DFT results

With r2SCAN meta-GGA, we obtain for BeSiAsP [#9] (300 K) a phonon frequency below which 50% of the heat is carried for a grain size of 100 nm of 116 cm-1 and a phonon frequency below which 90% of the heat is carried for a grain size of 100 nm of 213 cm-1.
Calculations on Ca2GaTaO6 [P21/c] (at 600 K) with r2SCAN meta-GGA yield a phonon frequency below which 50% of the heat is carried for a grain size of 100 nm of 86 cm-1 and a phonon frequency below which 90% of the heat is carried for a grain size of 100 nm of 351 cm-1.
With r2SCAN meta-GGA, we obtain for Y2BeO4 [Pnma] (at 300 K) a phonon frequency below which 50% of the heat is carried for a grain size of 100 nm of 101 cm-1 and a phonon frequency below which 90% of the heat is carried for a grain size of 100 nm of 312 cm-1.
Calculations on ScGaTeO6 [#163] (600 K) with r2SCAN meta-GGA yield a phonon frequency below which 50% of the heat is carried for a grain size of 100 nm of 94 cm-1 and a phonon frequency below which 90% of the heat is carried for a grain size of 100 nm of 275 cm-1.